At the PET-OMat-S (machine-learned potential) level, RuNi2Al3 [P4/mmm] shows a unit cell volume of 75.59 Å³ and a number of formula units Z of 1. At the r2SCAN level, Y3Co2Si3 [Cmcm] shows a conventional cell volume (32 atoms) of 584.3 Å³. At the r2SCAN+U level, BaLaNiRuO6 [I-4] shows a conventional cell volume of 251.6 Å³ and a number of atoms in the cell of 20. At the r2SCAN level, GeAs2O4 [P2_1/c] shows a unit cell volume of 448.8 Å³ and a number of formula units Z of 4.